Calculated properties

formula & space group & case & theory & remark & result \\
\hline
AgIn$_5$Ga$_4$ & P4/mmm & - & DFT-r2SCAN & - & resistivity–mean free path product along the worst axis 11.2 ×10⁻¹⁶ Ω m² \\
AgPuO(PO4) & C2/c & - & DFT-r2SCAN & - & nearest-neighbour P–O distance 1.54 Å; nearest-neighbour Pu–O distance 2.13 Å; nearest-neighbour Ag–O distance 2.18 Å \\
Be$_2$B$_6$O$_{11}$ & P$\bar{1}$ & compare: mixture & PBEsol against the same mixture relaxed again & - & PBEsol energy relative to the mixture of competing phases 19 meV per atom \\
SrMg3Ga2 & C2/m & - & DFT-r2SCAN & - & wavelength at the reflectance minimum 740 nm; reflectivity at the dip wavelength 58 % \\
CsPbI$_2$Br & Pnma & structure from r2SCAN with the rVV10 vdW correction & G0W0 and the Wannier-Mott model, for the lowest exciton, which may be dark or indirect & with the binding by the Wannier–Mott model & calculated E$_g$^opt 3.13 eV \\
Ge$_3$Cl$_5$F & Cm & - & r2SCAN+rVV10 & - & energy above the hull (EAH) 71 meV per atom; cohesive energy (E$_{coh}$) 3.28 eV atom⁻¹; density 2.95 g/cm3 \\
Y$_3$Mg$_3$PtCuGa & P$\bar{6}$ & - & DFT-r2SCAN & - & unscreened Drude plasma energy 3.64 eV; minimum unscreened plasma energy over polarizations 2.74 eV; energy of the lowest plasmon mode 12.61 eV; plasmonic quality factor −ε$_1$/ε$_2$ at 633 nm 0.21; percentage of solar radiation absorbed by an opaque slab 37 %; visible light transmittance of a 10 nm film 23 % \\
Rb$_2$NaCe$_3$S$_6$ & C2/m & - & PBEsol+SOC & - & largest atomic spin magnetic moment 0.867 μ_B; maximum absolute m$_{orb}$ over all atomic sites 0.694 μ_B; energy of mixing ΔE$_{mix}$ (reference states: RbCeS$_2$ and NaCeS$_2$, both in space group R$\bar{3}$m) 24.62 meV per atom \\
Ni$_5$AuGa$_4$ & P4/mmm & - & DFT-r2SCAN & - & interband ε$_2$ at 0.5 eV 32; interband ε$_2$ at 0.75 eV 17; interband ε$_2$ at 1 eV 20; interband ε$_2$ at 1.25 eV 24; interband ε$_2$ at 1.5 eV 15; interband ε$_2$ at 2 eV 10 \\
cubic lanthanum trihydride & - & conduction electrons & HSE06 with spin–orbit coupling & - & peak τ-scaled power factor σS²/τ at 300 K under the constraint abs(S) ≥ 100 μV K⁻¹ 25 ×10¹⁰ W/(m K² s) \\
Y2O3 & - & F migration by the interstitial mechanism, bixbyite, charge -1 & DFT-r2SCAN & this method missed its lab check & 3D migration barrier 1.90 eV \\
CaPbMn2F8 & Cmmm & - & r2SCAN+U & - & net magnetization 0.00 μ_B/atom \\
C2/c Li3TaO4(001) on Amm2 La4O4Se3(100) & - & - & r2SCAN+rVV10 & - & work of separation W$_{sep}$ 0.706 J/m^2; shortest interfacial contact distance 2.00 Å; interface dipole potential step ΔV 0.271 eV \\
Ba2Ag3Zn & Fmmm & - & DFT-r2SCAN & - & 400–700 nm absorption cross section per volume of a sphere in water in the small-particle limit 36 μm²/μm³; 700–1350 nm absorption cross section per volume of a sphere in water in the small-particle limit 7.2 μm²/μm³ \\
SrCaYBiO$_6$ & P$\bar{1}$ & (100)-oriented surface, outermost layer O, subsurface O, O and Ca$_2$YBi and, on the other side, outermost layer O, subsurface O and O & DFT-r2SCAN & - & surface energy γ̄ (mean of top and bottom surfaces) 1.21 J/m^2; energy of filled surface states above the top of the valence band 0.59 eV; onset of empty surface states below the bulk CB edge 0.72 eV; mean tensile surface stress averaged over in-plane directions 1.8 N/m \\
Ca$_{13}$Al$_{14}$ & C2/m & neutral Al vacancy, Wyckoff 8j, x = 0.16, y = 0.37, z = 0.58, aluminum-rich growth & DFT-r2SCAN & - & E$_f$ (unrelaxed) 1.21 eV \\